First-principles data

formula & space group & functional & minimum Grüneisen parameter of zone-center modes above 50 cm⁻¹ & Gruneisen parameter of the highest-frequency Gamma-point phonon & pressure coefficient of the highest zone-center phonon frequency [cm⁻¹ per GPa] & highest Γ-point phonon frequency without LO–TO splitting [cm-1] & dω/dP of the highest-frequency Raman mode [cm⁻¹ per GPa] & bulk modulus K under hydrostatic loading [GPa] \\
\hline
Ca4Tm9H4O8F15 & P63mc & r²SCAN & -0.02 & 1.59 & 18.18 & 1432 & 18.35 & 125 \\